| crystal | symmetry | system | functional | result |
|---|---|---|---|---|
| Ir₂MgSrSi | P4/nmm | - | PBEsol + spin-orbit coupling | electron–phonon coupling constant λ 0.17; Σλ_ν/λ for the three lowest phonon branches (ν = 1–3) 22 %; superconducting transition temperature 0.00 K; anisotropic Tc 0.00 K; electronic specific heat coefficient γ including electron-phonon enhancement 3.7 mJ/(K² mol of formula units); DOS at EF summed over both spin channels 0.27 per eV per atom |
| Mg2ScCr3S8 | R-3m | - | DFT (r2SCAN) | C11 136 GPa; C12 59.3 GPa; C13 54.6 GPa; C33 141 GPa; C44 27.3 GPa; C14 11.0 GPa |
| CuNi₃Ca₂Sb₄ | P-4m2 | - | DFT (r2SCAN) | bulk resistivity times mean free path along the axis where the product is largest 23.9 ×10⁻¹⁶ Ω m² |
| Lu₂SrO₄ | Pnma | - | hybrid DFT (HSE06) | calculated smallest direct band-gap energy Eg,dir 5.30 eV; calculated Eg^SOC 5.28 eV; calculated direct band gap with SOC 5.28 eV |
| SrZrGeO5 | C2/c | - | r2SCAN+rVV10 | magnetic moment 0.00 μB per atom |
| La₃Te₂S | P-3m1 | external pressure of 4 GPa | DFT (r2SCAN) | cell volume per atom 29.5 Å³/atom |
| Y6GeTe2Se3 | C2/m | - | hybrid DFT (HSE06) | calculated Eg^SOC 0.00 eV |
| perovskite ScPrO₃ | - | - | DFT (r2SCAN) | bulk modulus B 172 GPa |